Crystal  Symmetry  Method  Result
Bi2Te3  P-3c1  r2SCAN+D4  volume of the conventional unit cell 2591 Å³; number of atoms in the cell 70
RbNaAg2Se2  P-3m1  MS-PBEl  cell volume V (6 atoms) 162.0 Å³
monoclinic Hf2 S3 Se1  Pm, No. 6  rVV10  unit cell volume (6 atoms) 141.3 Å³; volume per atom 23.55 Å³
rhombohedral Cd1 Pb2 Se4 Sn1  R3m, No. 160  PBEsol  unit cell volume (hexagonal axes, 24 atoms) 631.0 Å³; volume per atom 26.29 Å³
chalcopyrite silver gallium ditelluride  -  r2SCAN  cell volume (Z = 4) 491.5 Å³; volume per atom 30.72 Å³
orthorhombic Ge1 Si3 V2  Amm2, No. 38  r2SCAN  cell volume V (12 atoms) 156.3 Å³
hexagonal magnesium nitride chloride (Mg2NCl)  P-6m2, No. 187  rev-vdW-DF2  conventional cell volume 221.6 Å³; number of atoms in the cell 12
NaBa2ReO6  Fm-3m  r2SCAN  volume of the conventional unit cell (Z = 4) 570.8 Å³
Sc2In2Al3GaO12  R3  PBE  unit-cell volume (hexagonal axes) 632.2 Å³; number of formula units Z 3
B3 aluminum monophosphide  -  SevenNet-l3i5 (machine-learned potential)  unit cell volume (Z = 4) 166.4 Å³; volume per atom 20.80 Å³
MoBiBr  P-6m2  LDA  unit cell volume 135.9 Å³; number of atoms in the cell 6; volume per atom 22.65 Å³
thortveitite-type cadmium diarsenate  -  MACE-MPA-0 (machine-learned potential)  volume of the conventional unit cell (22 atoms) 319.7 Å³
orthorhombic O3 Pd1 Ra2  Immm, No. 71  PET-MAD-S 1.6 (machine-learned potential)  unit cell volume 223.7 Å³; number of atoms in the cell 12
trigonal C1 Mo1 W1  P3m1, No. 156  WC  unit cell volume 37.05 Å³; number of atoms in the cell 3; volume per atom 12.35 Å³
InGa4N3Sb2  R3m  SevenNet-l3i5 (machine-learned potential)  unit cell volume (hexagonal axes) 540.2 Å³; number of atoms in the cell 30; volume per atom 18.01 Å³
orthorhombic Nb1 Ta3 Ti2 W6  Immm, No. 71  PBEsol  volume of the unit cell 388.8 Å³; number of formula units Z 2